Crystal	Space group	Case	Theory	Result
Sn4SbTe7	P-3m1, No. 164	-	r2SCAN+rVV10	CIE L* 80; CIELAB a* 1; CIE b* 0.00; chroma (C*ab) 1
Pb2PoI2	R-3m, No. 166	-	r2SCAN+rVV10	Pb 6s PDOS per atom integrated over occupied states 2.0; VBM-referenced center of mass of the occupied Pb 6s partial DOS -7.43 eV; Pb 6p PDOS per atom integrated over occupied states 1.7; Po 6p PDOS per atom integrated over occupied states 4.4; VBM-referenced center of mass of the occupied Po 6p partial DOS -1.43 eV; I 5p PDOS per atom integrated over occupied states 5.2
Cs2FeO4	Pnma, No. 62	-	r2SCAN+U	Pugh ratio (K/G) 2.11; longitudinal wave velocity 3.12 km s⁻¹; shear-wave speed cs 1.68 km s⁻¹; average acoustic velocity 1.88 km s⁻¹; Debye temperature θD 203 K; amorphous limit of the lattice thermal conductivity 0.47 W/(m·K)
Ga3Al3P2Sb4	P3m1, No. 156	-	DFT-HSE06	calculated minimum vertical band gap 0.216 eV
BaZnTe2O7	Ama2, No. 40	holes	HSE06 + spin-orbit coupling	Seebeck coefficient (1e+18 cm⁻³ doping, 600 K) 712 uV/K; Seebeck coefficient (1e+19 cm⁻³ doping, 600 K) 513 uV/K; Seebeck coefficient (1e+20 cm⁻³ doping, 600 K) 316 uV/K; Seebeck coefficient (1e+21 cm⁻³ doping, 600 K) 128 uV/K
BaSnN2	P4/nmm, No. 129	constrained to the BaTiN2 lattice	HISS	lowest zone-center optical phonon frequency (negative if imaginary) 96.98 cm^-1
Ba2MgAu3Sn4	P-4m2, No. 115	-	DFT-r2SCAN	mean atoms-in-molecules (AIM) basin volume for Ba 27.5 Å3; mean atoms-in-molecules (AIM) basin volume for Mg 7.9 Å3; mean atoms-in-molecules (AIM) basin volume for Au 29.4 Å3; mean atoms-in-molecules (AIM) basin volume for Sn 29.1 Å3
NbMoS4	R3m, No. 160	-	r2SCAN, from the optical spectrum	ħω_p (Drude) 2.30 eV